Simulation summary

## α-GeTe in R3m, at 1.5 GPa
GGA-PBEsol results
lowest optical phonon at the zone centre (negative if imaginary): 70.02 cm⁻¹
lattice thermal conductivity along the c axis at 300 K: 4.886 W/(m K)
measured: GeTe (rhombohedral, R3m): thermal conductivity 3.37 W/(m K) (polycrystal, 7.8e+20 carriers per cm³, 298 K, lattice part)